First-principles data

Calculations on Zr7ReB16 (P6/mmm, hexagonal) with r2SCAN yield a magnetic moment per formula unit of 0.00 μB.
With r2SCAN, we obtain for KIn3Ga2O8 (R-3m, rhombohedral) a magnetic moment per formula unit of 0.00 μB.